Calculated properties

Pm-3n W (111)/P-3m1 HfS2 (0001) interface; r2SCAN+rVV10 with HSE06 band edges (remark: this method failed a lab check: a barrier's change between two metals on one substrate); Φ_Bn: 0.296 eV; Φ_Bp: 1.55 eV
Cu as an interstitial at the interface of C49-TiSi2(021) on Si(110), 1.19×10¹⁴ per cm²; r2SCAN (remark: another sort of site lies lower; an idealized interface; this method failed its lab check); electron injection barrier at the contact: 0.30 eV; hole barrier height: 0.48 eV